Calculated properties

r2SCAN meta-GGA gives trigonal Ti7Fe9Al2 in P-3m1, #164 a density of 6.62 g/cm³, an energy above competing phases of 30 meV/atom, a cohesive energy of 4.81 eV/atom and a states at Fermi level of 0.31 per eV per atom. r2SCAN meta-GGA predicts that tetragonal GdCr2Si2C in P4/mmm, #123 has a density of 6.49 g/cm³, a cohesive energy of 5.10 eV/atom and a states at Fermi level of 0.43 per eV per atom. r2SCAN meta-GGA predicts that tetragonal NaMn2SbTe in I41md, #109 has a density of 4.60 g/cm³, an energy above competing phases of 18 meV/atom and a cohesive energy of 3.03 eV/atom. r2SCAN meta-GGA predicts that β-W-type Nb3In has a density of 8.75 g/cm³, a cohesive energy of 5.48 eV/atom and a states at Fermi level of 1.62 per eV per atom. DFT (PBE) predicts that Dy2O2IBr in Pmma has a density of 5.58 g/cm³ and an energy above competing phases of 630 meV/atom. r2SCAN meta-GGA predicts that monoclinic Rb2Na3(N3)5 in C2/m, #12 has a density of 2.21 g/cm³ and a cohesive energy of 3.96 eV/atom. r2SCAN+rVV10 gives rhombohedral PbSnO3 in R-3, #148 a density of 7.58 g/cm³ and a cohesive energy of 4.69 eV/atom. In experiments on PbSnO3 (phase not stated), the density is 8.1 g/cm³. r2SCAN meta-GGA predicts that monoclinic MoSeO5 in Cm, #8 has a density of 3.60 g/cm³, an energy above competing phases of 54 meV/atom and a cohesive energy of 4.63 eV/atom. r2SCAN meta-GGA gives tetragonal VReTcP in I-4, #82 a density of 11.45 g/cm³, an energy above competing phases of 14 meV/atom, a cohesive energy of 5.99 eV/atom and a states at Fermi level of 0.54 per eV per atom. r2SCAN meta-GGA gives monoclinic Ca3Ga2As4 in C2/c, #15 a density of 4.25 g/cm³, an energy above competing phases of 11 meV/atom and a cohesive energy of 3.63 eV/atom. r2SCAN meta-GGA predicts that tetragonal TlTaO3 in P4/nmm, #129 has a density of 10.69 g/cm³ and a cohesive energy of 6.10 eV/atom. r2SCAN meta-GGA gives filled β-Mn-type Mo3Ni2N a density of 9.65 g/cm³, an energy above competing phases of -47 meV/atom, a cohesive energy of 5.44 eV/atom and a states at Fermi level of 0.39 per eV per atom. DFT (PBEsol) predicts that monoclinic Cs2Li2ZrTe4 in C2/m, #12 has a density of 5.05 g/cm³. r2SCAN+rVV10 gives LaYH4Cl2 in Pm a density of 3.94 g/cm³ and a cohesive energy of 3.95 eV/atom. DFT (PBE) gives cubic Ti3Te in Pm-3n, #223 a density of 6.41 g/cm³, an energy above competing phases of 55 meV/atom, a cohesive energy of 4.90 eV/atom and a states at Fermi level of 1.55 per eV per atom. r2SCAN+rVV10 gives monoclinic Li2SiTeO6 in C2, #5 a density of 4.41 g/cm³, an energy above competing phases of 28 meV/atom and a cohesive energy of 4.86 eV/atom.